DFT results

r2SCAN+U predicts that MgV₂O₂(PO₄)₂ (P1, #1) has a conduction-band effective mass of 5.40 m₀.

hybrid DFT (HSE06) predicts that Li on Ga's site in amorphous Ga2O3 (remark: this method missed its lab check; a learned potential made the glass) has a σ[ε_vert(-1→-2) − E_VBM] over sites of 0.34 eV.

DFT (r2SCAN) gives the (1 0 1) surface of Sr₃Ga₂O₆ (I4/mmm, #139) (outermost layer GaO, subsurface O) a directionally averaged tensile surface stress of 2.1 N/m.

PET-OMat-S (machine-learned potential) predicts that VNiSi (P6₃/mmc, #194) has a lowest optical phonon frequency at Γ (imaginary shown as negative) of 75.22 cm-1.

HSE06+SOC gives hole carriers in Sr₆SeS₅ (C2/m, #12) a Seebeck coefficient at 900 K and a carrier concentration of 1e+18 cm⁻³ of 700 uV/K, a Seebeck coefficient at 900 K and a carrier concentration of 1e+19 cm⁻³ of 502 uV/K, a Seebeck coefficient at 900 K and a carrier concentration of 1e+20 cm⁻³ of 308 uV/K and a Seebeck coefficient at 900 K and a carrier concentration of 1e+21 cm⁻³ of 140 uV/K.

r2SCAN shifted to the HSE06 gap predicts that Ba2BiV3O11 (P21/c) has a RI at 589 nm (along b) of 2.07, a RI at 589 nm (along c) of 2.10 and an index of refraction for 589 nm light polarized perpendicular to the bc-plane of 2.15.

DFT (r2SCAN) gives Sc₃MgIr₄ (R3̄m, #166) a C_abs/V of a small sphere in water (400–700 nm) of 23 μm²/μm³ and a C_abs/V of a small sphere in water (700–1350 nm) of 4.8 μm²/μm³.

HSE06+D3 predicts that RbBO2 (R-3c) has an enthalpy of formation of -2.41 eV/atom. Experiment gives it a formation enthalpy of -232 kcal/mol, or -2.515 eV/atom (298 K).

DFT (r2SCAN) gives NbMnPt₂ (P4/mmm, #123) a ρλ figure of merit along the worst transport axis of 21.6 ×10⁻¹⁶ Ω m² and a transport spin polarization of -65 %.

DFT (r2SCAN) gives the (0 1 1) surface of alpha-LiAlH₄ a surface energy γ of 0.21 J/m².

r2SCAN+rVV10 predicts that Cs₂K₅O₂Br₃ (I4/mmm, #139) has an effective mass of conduction electrons within the a–b plane of 0.39 m₀ and a c-axis electron effective mass of 0.43 m₀.

DFT (PBEsol) gives Sn (P4₃2₁2, #96) a Voigt–Reuss–Hill shear modulus of 23.67 GPa, a VRH Young's modulus of 58.91 GPa, a C11 of 82.83 GPa, a C12 of 16.90 GPa, a C13 of 23.71 GPa and a C33 of 55.11 GPa. In experiments on Sn (I41/amd), the shear modulus is 20.8 GPa (polycrystal, rolled). In experiments on Sn (β, I41/amd), the Young's modulus is 54 GPa.

DFT (r2SCAN) gives Ta4GaGe (P4/mcc) an imaginary dielectric function ε2 (interband only) at 3 eV of 18 and an imaginary dielectric function ε2 (interband only) at 5 eV of 9.8.

DFT (r2SCAN) gives SrRuTeO₆ (P312, #149) (at a temperature of 300 K) a κL along a of 5.8 W m-1 K-1, a κL,b of 5.8 W m-1 K-1 and a c-axis lattice thermal conductivity of 3.0 W m-1 K-1.

PET-OMAD-S (machine-learned potential) gives the (101̄0) surface of Ti₃Rh₄Au (R3̄m, #166) (6.3 Å thin film) a surface energy γ of 2.06 J/m².

r2SCAN+rVV10 gives the (101) surface of ZnSnSb2 (I-42d) a surface energy γ of 0.71 J/m².

hybrid DFT (HSE06) gives interstitial H in NaBr·2H2O (P21/c) a (+/-) transition level above the valence band of 3.61 eV and a (+/-) transition level below the conduction band of 2.13 eV.

r2SCAN+rVV10 gives Cs₄TlI₅ (I4, #79) a c-axis electron effective mass of 0.21 m₀.

r2SCAN+rVV10 predicts that MgTi4Te8 (R-3m) has a ⟨V_Bader⟩(Mg) of 6.5 Å³, a ⟨V_Bader⟩(Ti) of 11.3 Å³ and a ⟨V_Bader⟩(Te) of 38.4 Å³.

DFT (r2SCAN) gives CuIn₂PS₂ (I4̄m2, #119) a magnetic moment of 0.00 Bohr magnetons per atom.

r2SCAN+rVV10 gives Ba₄PtAu (C2/c, #15) a Drude plasma frequency of 2.30 eV, a √⟨v_F²⟩ of 3.62 ×10⁵ m/s, an interconnect figure of merit ρλ of 35.4 ×10⁻¹⁶ Ω m², a ħω_p,min of 2.12 eV, a maximum plasma energy ħω_p of 2.44 eV and a best-axis ρλ of 31.3 ×10⁻¹⁶ Ω m².

r2SCAN+U+rVV10 gives MnBrCl (C2/m, #12) a hull distance of 2 meV/atom and a density of 3.78 g cm⁻³.

DFT (r2SCAN) predicts that CuIn₄SbS₈ (R3m, #160) has a DOS at the Fermi level (SOC included) of 0.018 per eV per atom.

DFT (r2SCAN) gives La₈PdCu₂ (C2/m, #12) a La 5d electron count per atom (filled states) of 2.3, a band center ε_5d − EF of occupied La states of -1.26 eV, a La 4f electron count per atom (filled states) of 0.1, a band center ε_4f − EF of occupied La states of -1.12 eV, a Pd 4d electron count per atom (filled states) of 9.2 and a band center ε_4d − EF of occupied Pd states of -3.33 eV.